* TaGe2 in P6222: HSE06 hybrid DFT average DOS within approximately ±0.2 eV of the Fermi level 0.306 states/eV per atom
* Ba3Sr2In4 in P-3m1, (10-11) surface plane, t_film = 4.6 Å: r2SCAN meta-GGA (remark: doubtful: the average over energy may be far from the value at the Fermi level itself, and can even change the other way) average DOS within approximately ±0.2 eV of the Fermi level 0.757 states/eV per atom
* Co2TaAl3 in Cmmm: r2SCAN meta-GGA average DOS within approximately ±0.2 eV of the Fermi level 0.648 states/eV per atom
* CdAsI in P21/m, +3% biaxial strain parallel to (001), zero out-of-plane strain: HSE06+D3(BJ) average DOS within approximately ±0.2 eV of the Fermi level 0.137 states/eV per atom
* Zr2Ti3Ge4 in P21/c, (010) surface plane, t_film = 3.4 Å: HSE06 hybrid DFT average DOS within approximately ±0.2 eV of the Fermi level 0.619 states/eV per atom
* TiAlO3 in R-3, (0001)-plane biaxial strain: +1.5%: GGA-PBEsol average DOS within approximately ±0.2 eV of the Fermi level 0.407 states/eV per atom, spin polarization ratio near the Fermi energy 98.91 %, largest local magnetic moment (spin contribution) 0.831 μ_B, strain energy per atom 5.371 meV/atom, mean in-plane stress σ∥ (positive = tensile) 6.176 GPa
* Pb7Bi2 in P-31m, -2.4% biaxial strain parallel to (0001), zero out-of-plane strain: GGA-PBEsol (remark: doubtful: the k-mesh, or the interpolation on it, may be too coarse) average DOS within approximately ±0.2 eV of the Fermi level 0.620 states/eV per atom, strain energy per atom 12.63 meV/atom, mean in-plane stress σ∥ (positive = tensile) -2.882 GPa
* HfRhSi in Pnma, (001) surface plane, t_film = 11.1 Å: DFT-LDA average DOS within approximately ±0.2 eV of the Fermi level 0.783 states/eV per atom
* Ni2CuSn in Fm-3m, (111)-plane biaxial strain: -3%: GGA-PBEsol average DOS within approximately ±0.2 eV of the Fermi level 0.513 states/eV per atom, mean Fermi speed 6.375 10⁵ m/s, strain energy per atom 24.88 meV/atom, mean in-plane stress σ∥ (positive = tensile) -10.51 GPa
* Sc3Te2Se2 in C2/m, (110) surface plane, t_film = 7.4 Å: HSE06 hybrid DFT average DOS within approximately ±0.2 eV of the Fermi level 0.312 states/eV per atom
* Ge9C in R3m, +1.6% [0001] uniaxial strain, lateral dimensions fixed: DFT-LDA average DOS within approximately ±0.2 eV of the Fermi level 0.081 states/eV per atom
* WRuCoNi in Pmmm, +1% biaxial strain in the (001) plane: HSE06 hybrid DFT average DOS within approximately ±0.2 eV of the Fermi level 0.441 states/eV per atom, spin polarization ratio near the Fermi energy 24.66 %, largest local magnetic moment (spin contribution) 1.985 μ_B
* TiRh3 in Pm-3m, +3.6% shear strain between [110] and [001]: GGA-PBEsol average DOS within approximately ±0.2 eV of the Fermi level 0.930 states/eV per atom, mean Fermi speed 4.008 10⁵ m/s, strain energy per atom 10.37 meV/atom, shear stress 6.785 GPa
* Hf2S3 in R-3: GGA-PBEsol average DOS within approximately ±0.2 eV of the Fermi level 0.354 states/eV per atom
* Ni4TiSi3 in Cmm2: OFR2 average DOS within approximately ±0.2 eV of the Fermi level 0.385 states/eV per atom
* Zr6PtSb2 in P-62m: r2SCAN meta-GGA average DOS within approximately ±0.2 eV of the Fermi level 0.625 states/eV per atom
* NiCu3 in Pmmm: DFT-LDA average DOS within approximately ±0.2 eV of the Fermi level 0.485 states/eV per atom, mean Fermi speed 5.079 10⁵ m/s
* NbF4 in I4/mmm, (001)-plane biaxial strain: +2%: HSE06+D3(BJ) average DOS within approximately ±0.2 eV of the Fermi level 0.281 states/eV per atom, strain energy per atom 10.69 meV/atom, mean in-plane stress σ∥ (positive = tensile) 6.021 GPa
* CdSnZn2Te4 in C2/m, (010)-plane biaxial strain: +1%: GGA-PBEsol average DOS within approximately ±0.2 eV of the Fermi level 0.172 states/eV per atom, strain energy per atom 1.559 meV/atom, mean in-plane stress σ∥ (positive = tensile) 0.945 GPa
* Hf2TaNi in P4/mmm: DFT-LDA average DOS within approximately ±0.2 eV of the Fermi level 0.755 states/eV per atom, mean Fermi speed 3.189 10⁵ m/s
* BaIrP in Cmce, (001) surface plane, t_film = 11.5 Å: GGA-PBEsol average DOS within approximately ±0.2 eV of the Fermi level 0.940 states/eV per atom
* MoFe3Si2 in P4/mmm: DFT-LDA average DOS within approximately ±0.2 eV of the Fermi level 0.548 states/eV per atom
* PdAuAl4 in P4/mmm, (101) surface plane, t_film = 6.9 Å: r2SCAN meta-GGA average DOS within approximately ±0.2 eV of the Fermi level 0.522 states/eV per atom
* Mn6FeAlO2 in Fm-3m: MS-B86bl average DOS within approximately ±0.2 eV of the Fermi level 0.395 states/eV per atom, spin polarization ratio near the Fermi energy -42.08 %, largest local magnetic moment (spin contribution) 3.149 μ_B
* Ca2PtAu in P4/mmm, (110) surface, 9.9 Å film: r2SCAN+SOC (remark: doubtful) average DOS within approximately ±0.2 eV of the Fermi level 0.458 states/eV per atom
* Si7C in Pm, pressure: 7.5 GPa: v2-sregTM average DOS within approximately ±0.2 eV of the Fermi level 0.081 states/eV per atom
* TaNbPd in P4/nmm, (100) surface plane, t_film = 8.2 Å: r2SCAN+SOC average DOS within approximately ±0.2 eV of the Fermi level 0.887 states/eV per atom
* Ag2CuAlSe4 in I-4, uniaxial strain ε = +3.6% along [001]: GGA-PBEsol average DOS within approximately ±0.2 eV of the Fermi level 0.704 states/eV per atom, strain energy per atom 1.890 meV/atom, uniaxial tensile stress (negative in compression) 0.829 GPa
* Ti2TaSb in P4/mmm: DFT-LDA average DOS within approximately ±0.2 eV of the Fermi level 0.691 states/eV per atom, mean Fermi speed 3.483 10⁵ m/s
* CoIr2Pd3 in R32, on the lattice of CoNi2Pd3: HSE06 hybrid DFT average DOS within approximately ±0.2 eV of the Fermi level 0.530 states/eV per atom, spin polarization ratio near the Fermi energy -50.72 %, largest local magnetic moment (spin contribution) 2.341 μ_B
* Sr2PtCu in P63/mmc, (0001)-plane biaxial strain: +3%: r2SCAN meta-GGA average DOS within approximately ±0.2 eV of the Fermi level 0.660 states/eV per atom, strain energy per atom 17.55 meV/atom, mean in-plane stress σ∥ (positive = tensile) 2.760 GPa
* Sc2TiN3 in Immm, fixed Sc2ZrN3 cell: r2SCAN meta-GGA average DOS within approximately ±0.2 eV of the Fermi level 0.274 states/eV per atom, ħω_p (directional average) 4.568 eV, direction-averaged ρλ 14.05 10⁻¹⁶ Ω m²